Calculated properties

Sb substituting for Te (site 1 of 4) in Cd4ZnSTe4 [R3m] (1 in 16) was studied in HSE06 (remark: doubtful: a missing or small moment may come from starting with too little spin, or none), where its net spin moment of the cell equals 0.000 μB and its largest spin moment on one atom equals 0.000 μB.